compound; symmetry; functional; remark; result
HgSiN2; I-42d; LDA; -; "cell volume 188.2 Å³; number of formula units Z 4"
Co3ScO6; No. 12; r2SCAN; -; "cell volume 198.0 Å³; number of formula units Z 2"
Fe7Si; No. 139; r2SCAN; doubtful; "cell volume 184.5 Å³; number of formula units Z 2"
MoW3Se8; No. 187; rVV10; -; "cell volume 276.4 Å³; number of formula units Z 1; volume per atom 23.03 Å³"
RhTeI; No. 186; vdW-DF-cx; -; cell volume (Z = 2) 160.7 Å³
CaPt3Ga2; No. 191; MS-PBEl; -; cell volume (Z = 1) 106.0 Å³
AuCuSn; No. 139; LDA; -; "cell volume 207.3 Å³; number of atoms in the cell 12"
In6PAs5; No. 21; PBE0; -; "cell volume 669.8 Å³; number of formula units Z 2"
Sn3S2SeTe3; R3; rev-vdW-DF2; doubtful: it relaxed to a cell whose proportions differ from the given one's by over 8%; cell volume (hexagonal axes, Z = 3) 759.2 Å³
TaPt; No. 129; HSE06; -; cell volume (Z = 2) 66.52 Å³
Ta2WN3; No. 190; r2SCAN; -; "cell volume 134.4 Å³; number of formula units Z 2"
KI; No. 225; PBEsol; -; "cell volume 344.9 Å³; number of formula units Z 4; volume per atom 43.11 Å³"